orthorhombic ordered Hg$_{0.25}$Zn$_{0.75}$Se$_{0.25}$S$_{0.75}$ (Pmm2, #25) / GGA-PBEsol / transverse sound velocity v$_{t}$ of the polycrystalline aggregate: 2.222 km/s / Debye temperature Θ$_{D}$ from the average sound velocity: 267.2 K
cubic strontium lanthanum oxide SrLa$_{2}$O$_{4}$ (Fd$\bar{3}$m, #227), vacancy on the O sublattice (V$_{\mathrm{O}}$) / HSE06 (remark: further charges may be stable) / trap level E$_{t}$ − E$_{v}$ (2+/+): 2.87 eV / trap depth E$_{c}$ − E$_{t}$ (2+/+): 2.28 eV / trap level E$_{t}$ − E$_{v}$ (+/0): 4.09 eV / trap depth E$_{c}$ − E$_{t}$ (+/0): 1.05 eV
tetragonal calcium zinc gallium germanide Ca$_{2}$Zn$_{4}$GaGe$_{3}$ (P$\bar{4}$m2, #115) / r²SCAN / CIELAB lightness: 75 / a*: 3 / CIELAB yellow-blue coordinate b*: -7 / chroma in the CIE L*a*b* colour space: 8
Si4C3Ge (P-43m), at 1.5 GPa / r²SCAN (remark: metallic, and in good metals electrons carry most of the heat; the lattice part leaves out scattering by electrons, so may be too high) / lowest zone-centre optic mode frequency (negative when imaginary): 215.1 cm-1 / mean phonon thermal conductivity κ$_{ph}$ at a temperature of 300 K: 72.48 W/m-K / Tr(κ$_{L}$)/3 at room temperature with zero isotopic mass variance: 85.04 W/m-K
monoclinic ordered BeZn$_{1.5}$Cd$_{0.5}$SeTe$_{2}$ (C2, #5) / HSE06 / lowest zone-centre optic mode frequency (negative when imaginary): 47.59 cm-1
delafossite AgAlO2 (R-3m), Cr substituting for Al, 1 in 16 / GGA-PBEsol / substitutional energy: 2.72 eV
VSbO4 (Pnna) / r²SCAN / volume: 12.5 Å3/atom
monoclinic ordered Sc$_{2}$Se$_{0.5}$S$_{2.5}$ (C2/m, #12), Se on the S site (Se$_{\mathrm{S}}$), site 4i at 0.34 0 0.67, in the growth that favours it most / r2SCAN with HSE06 band edges (remark: further charges may be stable) / formation energy with the Fermi level at midgap: -0.05 eV